Computed values

crystal, symmetry, theory, result
monoclinic BaCuHgF6, C2, r²SCAN+U, magnetization 0.077 T
tetragonal Y4Ni3RuSi4, P-4m2, r2SCAN, magnetization 0.065 T; spin polarization of the density of states at the Fermi level 23 %
YMgCo2Ge2, P-3m1, r2SCAN, magnetization 0.21 T; spin polarization of the density of states at the Fermi level 1 %
cubic Cs2RbPuF6, Fm-3m, r²SCAN+U, magnetization 0.24 T
monoclinic EuGe2VO7, C2, r²SCAN+U, magnetization 0.67 T; spin polarization of the density of states at the Fermi level 100 %
tetragonal FePt12Cu3, P4/mmm, r2SCAN, magnetization 0.24 T; spin polarization of the density of states at the Fermi level -2 %